Sc3Ni2Ag (P4/mmm) (on the lattice of Sc3Pd2Ag) was studied in DFT (PBEsol), where its density of states within about 0.2 eV of the Fermi level equals 0.783 states/eV per atom, its shear modulus (Hill average) equals 34.14 GPa, its Young's modulus (Hill average) equals 88.51 GPa, its elastic constant C11 equals 120.3 GPa, its elastic constant C12 equals 49.41 GPa and its elastic constant C13 equals 49.46 GPa.
Electrons in the conduction band of mohite (dicopper tin trisulfide) was studied in HSE06+SOC, where its highest power factor over relaxation time (with a coefficient of at least 100 microvolt per K, 600 K) equals 3.6 ×10¹⁰ W/(m K² s) and its highest power factor over relaxation time (with a coefficient of at least 100 microvolt per K, 900 K) equals 9.9 ×10¹⁰ W/(m K² s).
Within r2SCAN meta-GGA, ordered Na1.5Li0.5NpO3 (P-1, #2) is found to have a calculated least direct gap of 1.31 eV and a calculated band gap with spin-orbit coupling of 1.19 eV.
the Cu1 Ge6 La2 (1 0 0) surface (Amm2, #38) (CuGe4-terminated, with La2Ge2 beneath) was studied in r2SCAN meta-GGA, where its work function equals 4.86 eV.
Within r2SCAN meta-GGA, Rh1 Sb1 (Pnma, #62) is found to have an elastic constant (C44) of 67.0 GPa, an elastic constant (C55) of 87.3 GPa and an elastic constant (C66) of 87.5 GPa.
B1 Cr1 O4 Sn1 (Pnma, #62) (at 600 kelvin) was studied in r2SCAN+U, where its frequency below which heat is carried in 100 nm grains (50%) equals 68 cm-1 and its frequency below which heat is carried in 100 nm grains (90%) equals 232 cm-1.
Within HSE06 hybrid DFT, Zn on Si's site in amorphous Si3N4 (mean over sites) (remark: this method missed its lab check in oxides; a learned potential made the glass) is found to have a vertical level above valence band (charge -1 to -2) of 1.89 eV and a vertical level below conduction band (charge -1 to -2) of 2.32 eV.
Within r2SCAN meta-GGA, the (021) surface of Au2Al (Pnnm) (ending in Au2Al over Au) is found to have an outer atoms move out from slab middle (Al) of -0.25 Å.
Cs2SnTe2Se (C2/m) was studied in r2SCAN+rVV10, where its nearest neighbours (Sn–Se) equals 2.63 Å, its nearest neighbours (Sn–Te) equals 2.68 Å and its nearest neighbours (Cs–Te) equals 3.68 Å.
Ba5 Mn4 O21 Y8 (I4/m, #87) (at 600 kelvin) was studied in r2SCAN+U, where its lattice thermal conductivity equals 1.8 W/(m K), its isotopically pure lattice thermal conductivity equals 1.8 W/(m K), its lattice thermal conductivity in 100 nm grains equals 1.6 W/(m K), its lattice thermal diffusivity equals 0.65 mm²/s, its isochoric heat capacity equals 2.72 MJ/(m³ K) and its heat capacity weighted anharmonic linewidth percent of frequency equals 6.5.
Y2C3 (yttrium sesquicarbide) (I-43d, #220) was studied in HSE06+SOC, where its undoped Seebeck coefficient with scattering by density of states (300 K) equals -24 μV/K, its undoped Seebeck coefficient with scattering by density of states (600 K) equals -52 μV/K and its undoped Seebeck coefficient with scattering by density of states (900 K) equals -57 μV/K.
Within r2SCAN meta-GGA, Cu1 Pd5 Sc2 (Pbam, #55) is found to have a volume of 15.3 Å³ per atom.
MgZn2Te3 (P-3m1) was studied in DFT (PBEsol), where its density of states within about 0.4 eV of the Fermi level equals 0.372 states/eV per atom.
Rh2 Si1 Zr1 (Cmcm, #63) was studied in r2SCAN meta-GGA, where its width of the hyperbolic range of photon energy equals 0.00 eV, its chroma C* equals 3, its lightness L* equals 79, its redness a* equals 0.00, its yellowness b* equals 3 and its least plasma energy over polarisations equals 2.81 eV.
A randomly mixed alloy of Cu3VAsO8 (P-1, #2) was studied in r2SCAN meta-GGA, where its mixing energy equals 1.5 meV/atom, its interaction parameter equals 0.038 eV per shared site, its net spin moment equals 0.00 μB/atom, its density equals 4.77 g/cm³ and its volume above Vegard's law equals 0.0 %.
Within r2SCAN meta-GGA, Al3 Ga2 Pt1 Sc3 (P-62m, #189) is found to have a field gradient Vzz (Sc) of -1.46 ×10²¹ V/m², a field gradient's asymmetry (Sc) of 0.74, a quadrupole coupling size (Sc) of 7.75 MHz, a highest NQR line (Sc) of 1.56 MHz, a field gradient Vzz (Ga) of -4.58 ×10²¹ V/m² and a field gradient's asymmetry (Ga) of 0.00.
Electrons in the conduction band of As2 B1 Rb3 (C2/c, #15) was studied in HSE06+SOC, where its Seebeck coefficient at 900 K (doping 1e+18 per cm³) equals -617 μV/K, its Seebeck coefficient at 900 K (doping 1e+19 per cm³) equals -421 μV/K, its Seebeck coefficient at 900 K (doping 1e+20 per cm³) equals -241 μV/K and its Seebeck coefficient at 900 K (doping 1e+21 per cm³) equals -90 μV/K.
Within r2SCAN+rVV10, F-43m GaSb(110) on Pnma SrGd2O4(001) is found to have a work of separation of 0.71 J/m², a shortest distance across of 1.91 Å and an interface dipole of 1.26 eV.
N3 Sc1 Ti1 V1 (P3m1, #156) (double counting: fixed, bands: r2scan, kelvin: 600) was studied in r2SCAN+DMFT at 600 K with a fixed double counting, where its magnetic ions' share of the states at the poorer edge of the gap by DMFT, taken as 0 if there is no gap or a wide band sets it equals 0.00 %.
Within r2SCAN meta-GGA, YScCu (Pnma) is found to have an elastic constant (C11) of 92.1 GPa, an elastic constant (C12) of 44.6 GPa, an elastic constant (C13) of 59.4 GPa, an elastic constant (C22) of 113 GPa, an elastic constant (C23) of 44.9 GPa and an elastic constant (C33) of 101 GPa.
Within r2SCAN+rVV10, RbLi2(NH2)3 (Cmcm) (remark: has imaginary modes; without LO-TO splitting) is found to have a highest zone-center phonon of 3506 cm⁻¹.
Within r2SCAN+SOC, Co1 P1 Sc2 (Amm2, #38) is found to have an orbital moments (spins along b, Co) of 0.056 μB.
LaCe2Rh2Pd2Si4 (Immm) was studied in r2SCAN meta-GGA, where its field gradient Vzz (La) equals 4.13 ×10²¹ V/m², its field gradient's asymmetry (La) equals 0.30, its quadrupole coupling size (La) equals 20.6 MHz, its highest NQR line (La) equals 4.37 MHz, its field gradient Vzz (Rh) equals -1.34 ×10²¹ V/m² and its field gradient's asymmetry (Rh) equals 0.19.
Within a dielectric-dependent hybrid+SOC, the junction between BaxPb1−xTiO3 (x = 0.5) and SrZrxTi1−xO3 (x = 0.5), pseudomorphic on SrZr0.5Ti0.5O3(001) (remark: this method failed a lab check: barrier for electrons) is found to have an electron barrier from the first layer into the second of 0.941 eV.
Within r2SCAN meta-GGA, O6 Ti1 W1 Zn1 (P-31c, #163) is found to have an electrons per atom (filled shells, O 2p) of 4.9 and a band centre from the valence band top (filled shells, O 2p) of -2.50 eV.
Within r2SCAN meta-GGA, As1 Cd2 F1 O4 (C2/c, #15) is found to have an energy above hull of 0.0 meV/atom, a cohesive energy of 3.82 eV/atom and a density of 5.59 g/cm³.
Within r2SCAN meta-GGA, S4 Y5 (R-3m, #166) is found to have a unscreened plasma energy of free electrons of 3.35 eV, a least unscreened plasma energy over polarisations of 2.64 eV, a lowest plasmon of 12.97 eV, a plasmonic quality −ε1/ε2 at 633 nm of 1.5, a sunlight absorbed by an opaque piece of 34 % and a daylight through a 10 nm film of 63 %.
Ca1 Si1 Sr1 (Pnma, #62) was studied in HSE06 hybrid DFT, where its calculated least direct gap equals 0.82 eV.
Cd1 Gd4 Ru1 (F-43m, #216) was studied in r2SCAN meta-GGA, where its states at the Fermi level per eV per atom of its element (Gd 5d) equals 0.76, its states at the Fermi level per eV per atom of its element (Gd 4f) equals 0.030, its states at the Fermi level per eV per atom of its element (Ru 4d) equals 0.29 and its states at the Fermi level per eV per atom of its element (Cd 4d) equals 0.010.
α-zinc metaphosphate (C2/c, #15) was studied in r2SCAN meta-GGA, where its bulk modulus equals 86 GPa.
Within r2SCAN with HSE06 band edges, a vacancy on the Ca sublattice (V_Ca) in Al1 Ca3 N3 (P21/c, #14) (atomic position 4e: 0.35, 0.72, 0.8) is found to have an emission width at 300 K (electron capture at charge -1) of 0.48 eV.
Electrons in brookite TiO2 (Pbca) was studied in HSE06+SOC, where its highest power factor over relaxation time (300 K) equals 7.4 ×10¹⁰ W/(m K² s), its highest power factor over relaxation time (600 K) equals 17 ×10¹⁰ W/(m K² s) and its highest power factor over relaxation time (900 K) equals 25 ×10¹⁰ W/(m K² s).